Simulation summary

At the r2SCAN level, Ca3GaN in Pm-3m shows a shear modulus of 40.4 GPa, a Young's modulus of 97.3 GPa, a Poisson ratio of 0.20, a density of 2.96 g/cm³, a hydrostatic bulk modulus of 54.8 GPa and a universal anisotropy index of 0.03.
According to r2SCAN, LaRuRhP2 (lanthanum ruthenium rhodium phosphide) in #119 has a shear modulus of 54.4 GPa, a Young's modulus of 143 GPa, a Poisson ratio of 0.32, a density of 7.51 g/cm³, a hydrostatic bulk modulus of 121 GPa and a universal anisotropy index of 2.8.
At the r2SCAN level, intermetallic La4PdAg in #124 shows a shear modulus of 11.0 GPa, a Young's modulus of 30.5 GPa, a Poisson ratio of 0.38, a density of 6.97 g/cm³, a hydrostatic bulk modulus of 42.1 GPa and a universal anisotropy index of 0.35.
According to r2SCAN, BaC6 in P63/mmc has a shear modulus of 95 GPa and a Young's modulus of 234 GPa.
At the r²SCAN+rVV10 level, SiB6CP6 in #160 shows a shear modulus of 174 GPa and a Young's modulus of 393 GPa.
According to r²SCAN+U, Ba2CoO4 (barium cobalt oxide) in #14 has a shear modulus of 31.3 GPa, a Young's modulus of 80.9 GPa, a Poisson ratio of 0.29, a density of 5.56 g/cm³, a hydrostatic bulk modulus of 61.5 GPa and a universal anisotropy index of 0.61.
At the r²SCAN+rVV10 level, C2H8MnN10 in #4 shows a shear modulus of 9.0 GPa, a Young's modulus of 23.9 GPa, a Poisson ratio of 0.33, a density of 1.82 g/cm³, a hydrostatic bulk modulus of 22.4 GPa and a universal anisotropy index of 0.63.
At the r2SCAN level, PbMg2O4 (lead magnesium oxide) in #74 shows a shear modulus of 64 GPa and a Young's modulus of 164 GPa.
At the r2SCAN level, intermetallic HfRh4Zn2Al in #123 shows a shear modulus of 93.6 GPa, a Young's modulus of 243 GPa, a Poisson ratio of 0.30, a density of 11 g/cm³, a hydrostatic bulk modulus of 203 GPa and a universal anisotropy index of 0.13.
At the r²SCAN+rVV10 level, Nb2SiTe4 in #2 shows a shear modulus of 27.8 GPa, a Young's modulus of 68.0 GPa, a Poisson ratio of 0.22, a density of 6.65 g/cm³, a hydrostatic bulk modulus of 30.4 GPa and a universal anisotropy index of 5.4.
At the r²SCAN+rVV10 level, Ti4CO5 in #12 shows a shear modulus of 87 GPa and a Young's modulus of 221 GPa.
According to r²SCAN+rVV10, SrCaSe2 (strontium calcium selenide) in #129 has a shear modulus of 33.4 GPa, a Young's modulus of 81.8 GPa, a Poisson ratio of 0.23, a density of 4.21 g/cm³, a hydrostatic bulk modulus of 49.7 GPa and a universal anisotropy index of 0.54.